Formula  Symmetry  Case  Method  Remark  Result
Ag2 Ca1 Te2  P-3m1, #164  -  PBEsol  doubtful  relative permittivity εr (electronic contribution, averaged over directions) 9.909; n∞ (orientational average) 3.148
Pt1 Rh2 Zn8  Immm, #71  -  r2SCAN  -  unscreened Drude plasma frequency ħω_p 5.35 eV; minimum unscreened plasma energy over polarizations 3.85 eV; lowest bulk plasmon energy 13.80 eV; −Re(ε)/Im(ε) at a wavelength of 633 nm 0.22; opaque-surface solar absorptance α_sol 37 %; T_lum (film thickness 10 nm) 28 %
Si0.5Ge0.5 on (111) Si with Pb substitution for either Ge or Si at the interface  -  sheet concentration of 1.95×10¹⁴ atoms/cm²  r2SCAN  the alloy is an ordered stand-in  energy on the substitutional site in the interior of Si relative to the main interface site 0.05 eV; energy at the substitutional site in the sixth Si atomic layer relative to the main interface site 0.05 eV; energy at the substitutional site in the third Si atomic layer relative to the main interface site 0.04 eV; E(Si site, 1st atomic layer of Si) − E(main interface site) 0.00 eV; site energy when replacing silicon in the interior of Si0.5Ge0.5, with the main interface site taken as zero 0.08 eV; site energy when replacing germanium in the interior of Si0.5Ge0.5, with the main interface site taken as zero 0.07 eV
Be2 S1 Se2 Zn1  Cmc21, #36  -  r2SCAN  -  hole effective mass (harmonic mean over directions) 0.503 m_e
Ag3 Au4 Cu1  I4/mmm, #139  -  r2SCAN  metallic, and in good metals electrons carry most of the heat  bulk modulus divided by modulus of rigidity 4.72; speed of longitudinal sound waves 3.42 km/s; transverse speed of sound 1.39 km/s; average acoustic velocity 1.57 km/s; TD 183 K; minimal lattice thermal conductivity (k_min) 0.53 W/mK
Au2 Sn1 U1  R-3m, #166  -  BEEF-vdW  -  DOS within ~0.4 eV of EF 1.283 states/eV per atom; highest spin moment of any atom 2.451 μ_B
Cl2 Cs1 F8 Rb1  I-4, #82  -  r2SCAN  -  electron band mass 2.20 m_e
Ag2 Cd1 Ge1 Se2 Te2  C2, #5  -  r2SCAN+rVV10  -  average Bader volume per Ag atom 24.0 Å³; average Bader volume per Cd atom 23.6 Å³; average Bader volume per Ge atom 18.5 Å³; average Bader volume per Te atom 38.3 Å³; average Bader volume per Se atom 30.8 Å³
Cu1 La2 Te5 Y1  Cmc21, #36  -  r2SCAN+rVV10  -  La 5d orbital occupancy per atom 1.9; La 4f orbital occupancy per atom 0.2; La 4f-band center vs. VBM (occupied states) -1.90 eV; Y 4d orbital occupancy per atom 2.0; Cu 3d orbital occupancy per atom 9.8; Cu 3d-band center vs. VBM (occupied states) -2.31 eV
As1 P2 Zr4  Cmcm, #63  -  r2SCAN  -  Vzz(As) 9.70 ×10²¹ V/m²; η of the EFG at As 0.43; As quadrupolar coupling magnitude 72.9 MHz; highest-frequency As NQR line 37.6 MHz; Vzz(P) -1.70 ×10²¹ V/m²; η of the EFG at P 0.28
In5 Zn1  P-6m2, #187  -  r2SCAN  -  CIE L* 97; a* value 0.00; CIELAB yellow-blue coordinate b* 0.00; C* 0.00
Sc3MgO  Cm  -  r2SCAN  -  bulk modulus K 74 GPa